DFT results

With HSE06, we obtain for (HBr)(HI) [Cm, #8] a theoretical electronic band gap of 4.70 eV.
With HSE06, we obtain for Li2HfN2 [P-3m1, #164] a theoretical electronic band gap of 2.95 eV.